- rhombohedral CsTlO2 (R-3m, No. 166): r2SCAN meta-GGA electron Frohlich coupling 1.33, electron polaron binding 63 meV, electron polaron mass 0.42 m_e, mean longitudinal polar phonon 46 meV
- orthorhombic CaRhSb (Pnma, No. 62): r2SCAN meta-GGA field gradient Vzz (Ca) 0.41 ×10²¹ V/m², field gradient's asymmetry (Ca) 0.26, quadrupole coupling size (Ca) 0.403 MHz, highest NQR line (Ca) 0.086 MHz, field gradient Vzz (Rh) 6.53 ×10²¹ V/m², field gradient's asymmetry (Rh) 0.17
- K2HgO2 (001) [I4/mmm] grown on MgAs4 (101) [P41212]: r2SCAN+rVV10 with HSE06 band edges valence offset (film less substrate) -0.52 eV, conduction offset (film less substrate) 1.36 eV
- monoclinic Pb3MoO6(001) slab (C2/c, No. 15): r2SCAN meta-GGA surface ionization energy 6.0 eV
- orthorhombic Ba2SrF6 (Immm, No. 71), conduction-band electrons: HSE06 with spin–orbit coupling highest power factor over relaxation time (300 K) 3.0 ×10¹⁰ W/(m K² s), highest power factor over relaxation time (600 K) 8.3 ×10¹⁰ W/(m K² s), highest power factor over relaxation time (900 K) 16 ×10¹⁰ W/(m K² s)
- tetragonal Ca2LuNi7P3 (I-4m2, No. 119): r2SCAN meta-GGA bulk modulus 132 GPa
- tetragonal Y4MgRh2Cu (P4/mmm, No. 123): r2SCAN meta-GGA absorption of a small sphere in water (400 to 700 nm) 21 μm²/μm³, absorption of a small sphere in water (700 to 1350 nm) 9.7 μm²/μm³
- tetragonal Hf8Pd3Ag (P4/mmm, No. 123): r2SCAN meta-GGA colour CIELAB (L*) 79, colour CIELAB (a*) 1, colour CIELAB (b*) 1, colour CIELAB (C*) 2